Calculated properties

B2 AlRh [Pm-3m] by MACE-MPA-0 (machine-learned potential) -> cell volume V 27.03 Å³, number of formula units Z 1, volume per atom 13.51 Å³
Al1 Ga2 In1 P4 [P-4m2] by DFT-PBEsol -> cell volume V (8 atoms) 171.3 Å³, volume per atom 21.41 Å³
α-Cs3Sb2Cl9 [P-3m1] by r2SCAN+rVV10 -> cell volume V (Z = 1) 449.4 Å³, volume per atom 32.10 Å³
Ag1 Ga2 Li1 S4 [I-42m] by AM05 -> cell volume V (16 atoms) 326.2 Å³
rock-salt KBr [Fm-3m] by DFT-PBEsol -> cell volume V (8 atoms) 282.0 Å³, volume per atom 35.25 Å³
As3 Cd2 Rb1 Zn2 [P-4m2] by AM05 -> cell volume V 195.5 Å³, number of atoms in the cell 8
YAg5 [F-43m] by MACE-MPA-0 (machine-learned potential) -> cell volume V 481.0 Å³, number of formula units Z 4, volume per atom 20.04 Å³
Ni1 W1 [Pmma] by optB88-vdW -> cell volume V (4 atoms) 53.40 Å³
La1 Pb1 Pd6 [P4/mmm] by DFT-PBEsol -> cell volume V 137.7 Å³, number of formula units Z 1, volume per atom 17.21 Å³
Ba1 Ga1 Ni1 [P21/c] by DFT-r2SCAN -> cell volume V 304.6 Å³, number of formula units Z 4, volume per atom 25.38 Å³
wurtzite HgSe by Stillinger-Weber (force field) -> cell volume V (4 atoms) 112.6 Å³
Ta3TiMn8Al4 [Pm-3m] by DFT-r2SCAN (remark: doubtful) -> cell volume V 231.5 Å³, number of formula units Z 1